First-principles data

Formula; Space group; Functional; Result
MnS2; No. 205; HSE06; "cell volume 170.5 Å³; number of formula units Z 4"
Rh2SrB2N; No. 139; optB88-vdW; "cell volume 154.1 Å³; number of formula units Z 2; volume per atom 12.84 Å³"
Ni4La3O12; No. 167; r2SCAN; cell volume (hexagonal axes, 114 atoms) 1301 Å³
HfZrSi2O8; I-4m2; MACE-MPA-0 (machine-learned potential); "cell volume 268.3 Å³; number of formula units Z 2"
Mg2CdZnSe2S2; Amm2; OFR2; "cell volume 379.4 Å³; number of atoms in the cell 16"
Ba3CaN2O; P4/mmm; SevenNet-0 (machine-learned potential); cell volume (7 atoms) 176.9 Å³
HfSnO3; No. 160; SG4; "cell volume (hexagonal axes) 210.6 Å³; number of atoms in the cell 15"
Ca6TiO8; Fm-3m; r2SCAN+U; "cell volume 835.8 Å³; number of atoms in the cell 60; volume per atom 13.93 Å³"
MoZrS4; No. 6; LDA; "cell volume 109.3 Å³; number of formula units Z 1"
BaCd(CO3)F2; P63/m; r2SCAN; cell volume (Z = 2) 213.8 Å³
Ge2Sb2Se7; No. 63; r2SCAN+rVV10; cell volume (44 atoms) 1280 Å³
fcc Ca; Fm-3m; OFR2; "cell volume (4 atoms) 165.2 Å³; volume per atom 41.30 Å³"
YRu2GeP; I4mm; vdW-DF; "cell volume 176.4 Å³; number of formula units Z 2; volume per atom 17.64 Å³"
Ti2WSi6; C222; r2SCAN; cell volume (18 atoms) 246.6 Å³
Ni4Pt3Ge3Si; No. 156; r2SCAN; "cell volume (11 atoms) 156.6 Å³; volume per atom 14.24 Å³"
HfSn3S7Se; P3m1; PBE+D3(BJ); cell volume (12 atoms) 272.1 Å³